GeAsF7 (R3m)
functional: rev-vdW-DF2
net moment per formula unit: 0.00 μB

SrSi7N10 (Pc)
functional: r2SCAN+rVV10
net magnetic moment: 0.00 μB/formula unit

BaCa2Sb2 (Pnma)
functional: DFT (r2SCAN)
magnetic moment per formula unit: 0.00 μB

CoNi3Si4 (Pm)
functional: DFT (PBEsol)
net magnetic moment: 0.00 μB per formula unit

MnRh4In3 (Im-3m)
functional: DFT (r2SCAN)
net moment: 0.00 μB/formula unit

KFe3O6 (C2/m)
functional: r2SCAN+U
remark: the magnetic order is undecided
net magnetisation per formula unit: 0.00 μB

HfCr3C2N2 (R-3m)
functional: HISS
remark: not the ground state
net moment: 8.02 μB/formula unit

BiInO3 (R3c)
functional: r2SCANh
net magnetic moment: 0.00 μB per formula unit

defect stannite ZnIn2Se4
functional: r2SCAN+rVV10
total spin moment: 0.00 μB per formula unit

Zn2SnSiN4 (Pmn2_1)
functional: r2SCAN+rVV10
total spin moment per formula unit: 0.00 μB

La2Rh3Ga (R-3m)
functional: DFT (r2SCAN)
total magnetic moment: 0.00 μB per formula unit

ScRhS3 (P-1)
functional: DFT (r2SCAN)
net magnetic moment: 0.00 μB/formula unit

AgNiCl2F3 (C2/c)
functional: r2SCAN+U
total spin moment per formula unit: 0.00 μB

CsNi2Se3 (R-3m)
functional: r2SCAN+rVV10
magnetic moment: 0.00 μB/formula unit

wolframite NiWO4
functional: PBEsol+U
remark: not the ground state
total spin moment per formula unit: 2.00 μB

Co2Mg3 (P-3m1)
functional: DFT (PBEsol)
remark: doubtful; another spin order may be lower
net magnetic moment: 1.89 μB/formula unit

Nb3Au2 (I4/mmm)
functional: optB86b-vdW
magnetic moment: 0.00 μB per formula unit

BaSrNiWO6 (F-43m)
functional: r2SCAN+U
total magnetization: 0.00 μB per formula unit

ZrVSi (P4/nmm)
functional: DFT (r2SCAN)
remark: the magnetic order is undecided
total magnetic moment per formula unit: 0.00 μB

TiV3O8 (P2/m)
functional: PW91
remark: another spin order may be lower
net magnetic moment: 2.99 μB per formula unit

N3S3Cl3 (P2_1/m)
functional: r2SCAN+D4
total magnetization: 0.00 μB per formula unit

matlockite PbClF
functional: r2SCANh
total magnetic moment: 0.00 μB per formula unit

La3Au3BiSb3 (R3c)
functional: hybrid DFT (HSE06)
total spin moment: 0.00 μB per formula unit

Ga4Se3S (P3m1)
functional: hybrid DFT (HSE06)
net magnetisation per formula unit: 0.00 μB

CsVWO6 (P2_1/m)
functional: DFT (r2SCAN)
magnetic moment: 0.00 μB per formula unit

RbMn2AsO (I4mm)
functional: DFT (r2SCAN)
net magnetic moment: 0.00 μB per formula unit

Mg3Pd (Cmcm)
functional: DFT (PBE)
total spin moment: 0.00 μB per formula unit

CdGeO3 (C2/c)
functional: DFT (PBE)
total magnetic moment: 0.00 μB/formula unit

Cs2UI2Br4 (I4/mmm)
functional: rMS-RPBEl
magnetic moment: 2.00 μB/formula unit

EuHCl (P4/nmm)
functional: WC
net magnetic moment: 7.00 μB/formula unit

CuCl3 (C2/m)
functional: r2SCAN+D3(BJ)
magnetic moment: 0.00 μB/formula unit

IrCo6Ag5 (Cmmm)
functional: hybrid DFT (HSE06)
remark: another spin order may be lower
total magnetic moment per formula unit: 13.31 μB